Simulation summary

| Crystal | Symmetry | Functional | Remark | Maximum zone-center phonon frequency (no LO-TO splitting) [1/cm] |
|---|---|---|---|---|
| CsTiCl3 | C2/m, no. 12 | r²SCAN+U+rVV10 | without LO-TO splitting | 312 |